Simulation summary

compound, space group, method, result
rhombohedral Si2GeSn, R3m, GGA-PBEsol, conventional cell volume (hexagonal axes) 287.9 Å³; number of formula units Z 3
tetragonal Mo5Ru, P4/mmm, r2SCAN meta-GGA, conventional cell volume (6 atoms) 92.20 Å³
tetragonal SmNi4P2, P42/mnm, r2SCAN meta-GGA, conventional cell volume 182.6 Å³; number of formula units Z 2
rhombohedral BaTaP2, R-3m, rev-vdW-DF2, conventional cell volume (hexagonal axes) 271.0 Å³; number of atoms in the cell 12
LiZn2O3, C2/c, PET-OMAD-S (machine-learned potential), conventional cell volume (Z = 8) 437.2 Å³
Nb3V, Cmcm, r2SCAN meta-GGA, conventional cell volume (Z = 4) 269.7 Å³
orthorhombic Cs2TeO4 (cesium tellurate), Pnma, r²SCAN+rVV10, conventional cell volume 641.8 Å³; number of formula units Z 4; volume per atom 22.92 Å³
trigonal CoPtAl, P3m1, GGA-PBEsol, conventional cell volume 39.14 Å³; number of formula units Z 1
Ni3Ga2Si3, R-3m, r2SCAN meta-GGA, "conventional cell volume (hexagonal axes, 24 atoms) 312.7 Å³"
tetragonal MgLaY, I4mm, HSE06 hybrid DFT, conventional cell volume (24 atoms) 762.1 Å³
orthorhombic Nd2CuO4 (neodymium cuprate), Cmce, r²SCAN+U, conventional cell volume (Z = 4) 367.6 Å³
triclinic KSnSeS2, P1, GGA-PBEsol, conventional cell volume 285.6 Å³; number of formula units Z 2